First-principles data

- TiSbS4 [P2/m]: r²SCAN+rVV10 bare intraband plasma frequency ħω_p 2.78 eV, minimum Drude plasma frequency over polarization directions 0.66 eV, energy of the lowest-lying plasmon 0.88 eV, interband transition threshold 0.85 eV, width of the transparent window on the high-energy side of the plasmon 0.00 eV, absorptance averaged over the solar spectrum in the opaque limit 66 %